MPB, on r2SCAN with the gap of HSE06 run on In3TaO7 (P-1) finished: shortest wavelength with anomalous dispersion in a waveguide = 670 nm
MPB, on r2SCAN with the gap of HSE06 run on CaSnO3 (R-3) finished: shortest wavelength with anomalous dispersion in a waveguide = 608 nm